DFT results

compound	symmetry	case	functional	remark	result
KHfS2F	P21/m	Nb on Hf's site	r2SCAN with HSE06 band edges	-	zero-phonon transition energy for hole capture by the q = 0 defect 1.63 eV; lattice relaxation energy for hole capture by the 0 charge state 0.64 eV; average phonon energy ⟨ħω⟩ for hole trapping at a defect of charge 0 34 meV; lower limit of the Huang-Rhys parameter for hole capture at q = 0 18.6; classical barrier height E_b for nonradiative h⁺ capture at q = 0 0.39 eV; PL peak position for radiative hole capture by the 0 charge state 0.99 eV
BaPr₂Sc₂O₇	P4₂/mnm	barium-site vacancy (V(Ba))	r2SCAN with HSE06 band edges	further charges may be stable	ZPL of the conduction-band-to-defect transition (initial charge state -1) 4.11 eV; lattice relaxation energy for electron capture by the -1 charge state 1.12 eV; avg. phonon energy (e⁻ capture at q = -1) 51 meV; lower limit of the Huang-Rhys parameter for electron capture at q = -1 22.0; classical ΔE_b for nonradiative electron capture at charge -1 1.99 eV; emission maximum assuming radiative electron capture by a center of charge -1 2.99 eV
half-Heusler TaRuSb	-	antimony-site vacancy (V(Sb))	r2SCAN with HSE06 band edges	further charges may be stable	zero-phonon transition energy for hole capture by the q = 0 defect 0.77 eV; lattice relaxation energy for hole capture by the 0 charge state 0.12 eV; PL peak position for radiative hole capture by the 0 charge state 0.66 eV; free-to-bound emission linewidth at room temperature (hole capture in charge state 0) 0.18 eV
Bi₂TeS₂	R3m	tin replacing bismuth (Sn(Bi)), site 3a at 0 0 0.21	r2SCAN+rVV10 with HSE06 band edges	-	zero-phonon transition energy for hole capture by the q = -1 defect 0.64 eV; lattice relaxation energy for hole capture by the -1 charge state 0.33 eV; average phonon energy ⟨ħω⟩ for hole trapping at a defect of charge -1 21 meV; lower limit of the Huang-Rhys parameter for hole capture at q = -1 15.8; classical barrier height E_b for nonradiative h⁺ capture at q = -1 0.07 eV
Sr₂InTaO₆	C2/m	indium-site vacancy (V(In))	r2SCAN with HSE06 band edges	further charges may be stable	ZPL of the conduction-band-to-defect transition (initial charge state +1) 4.05 eV; lattice relaxation energy for electron capture by the +1 charge state 3.59 eV
Mg2Ge3O8	C2/m	Li on Mg's site	r2SCAN with HSE06 band edges	further charges may be stable	ZPL of the conduction-band-to-defect transition (initial charge state 0) 3.65 eV; lattice relaxation energy for electron capture by the 0 charge state 1.26 eV; avg. phonon energy (e⁻ capture at q = 0) 68 meV; lower limit of the Huang-Rhys parameter for electron capture at q = 0 18.6; classical ΔE_b for nonradiative electron capture at charge 0 1.13 eV; emission maximum assuming radiative electron capture by a center of charge 0 2.39 eV
Bi₄V₂O₁₁	P1̄	lead replacing bismuth (Pb(Bi)), site 2i at 0.26 0.09 0.35	r2SCAN with HSE06 band edges	-	ZPL of the conduction-band-to-defect transition (initial charge state 0) 2.43 eV; lattice relaxation energy for electron capture by the 0 charge state 0.93 eV; avg. phonon energy (e⁻ capture at q = 0) 53 meV; lower limit of the Huang-Rhys parameter for electron capture at q = 0 17.5; classical ΔE_b for nonradiative electron capture at charge 0 0.60 eV; emission maximum assuming radiative electron capture by a center of charge 0 1.50 eV
triclinic Mg₂B₂O₅	-	fluorine replacing oxygen (F(O)), site 2i at 0.27 0.72 0.51	r2SCAN with HSE06 band edges	-	zero-phonon transition energy for hole capture by the q = -1 defect 4.37 eV; lattice relaxation energy for hole capture by the -1 charge state 2.34 eV; average phonon energy ⟨ħω⟩ for hole trapping at a defect of charge -1 93 meV; lower limit of the Huang-Rhys parameter for hole capture at q = -1 25.1; classical barrier height E_b for nonradiative h⁺ capture at q = -1 0.44 eV; PL peak position for radiative hole capture by the -1 charge state 2.03 eV